interface of BiAlO3 with sodium antimonate, pseudomorphic on LSAT(001) / a dielectric-dependent hybrid + spin-orbit coupling / valence band lineup (BiAlO3 measured from NaSbO3): 1.32 eV / calculated band gap E_g of BiAlO3: 2.88 eV / calculated band gap E_g of NaSbO3: 3.63 eV
interface of β-AlIn0.25Ga0.75O3 with β-Ga2O3, pseudomorphic on β-AlIn0.25Ga0.75O3(010) / a dielectric-dependent hybrid + spin-orbit coupling (remark: this method failed a lab check: barrier for holes) / valence band lineup (β-AlIn0.25Ga0.75O3 measured from β-Ga2O3): -0.0606 eV
interface of InGaN (25% In) with InAlN (25% In), pseudomorphic on In0.3125Ga0.6875N(0001) / HSE06 + spin-orbit coupling (remark: this method failed a lab check: barrier for holes) / valence band lineup (In0.25Ga0.75N measured from In0.25Al0.75N): 0.376 eV
interface of AlGaN (12.5% Al) with AlGaN (31.25% Al), pseudomorphic on GaN(0001) / HSE06 + spin-orbit coupling (remark: this method failed a lab check: barrier for holes) / valence band lineup (Al0.125Ga0.875N measured from Al0.3125Ga0.6875N): 0.123 eV
interface of strontium hafnate with lanthanum scandate, pseudomorphic on LaGa0.5In0.5O3(001) / a dielectric-dependent hybrid + spin-orbit coupling / valence band lineup (SrHfO3 measured from LaScO3): -0.481 eV / calculated band gap E_g of SrHfO3: 6.304 eV / calculated band gap E_g of LaScO3: 6.187 eV
interface of silver tantalate with Ba0.5Sr0.5Sn0.75Ge0.25O3, pseudomorphic on PrScO3(001) / a dielectric-dependent hybrid + spin-orbit coupling / valence band lineup (AgTaO3 measured from Ba0.5Sr0.5Sn0.75Ge0.25O3): 0.805 eV / calculated band gap E_g of AgTaO3: 3.173 eV / calculated band gap E_g of Ba0.5Sr0.5Sn0.75Ge0.25O3: 3.183 eV
interface of AlGaN (56.25% Al) with AlGaN (43.75% Al), pseudomorphic on Al0.4375Ga0.5625N(0001) / HSE06 + spin-orbit coupling (remark: this method failed a lab check: barrier for holes) / valence band lineup (Al0.5625Ga0.4375N measured from Al0.4375Ga0.5625N): -0.068 eV
Al0.375Ga0.625N/Al0.75Ga0.25N on Al0.5625Ga0.4375N(0001) / HSE06 + spin-orbit coupling (remark: this method failed a lab check: barrier for holes) / valence band lineup (Al0.375Ga0.625N measured from Al0.75Ga0.25N): 0.247 eV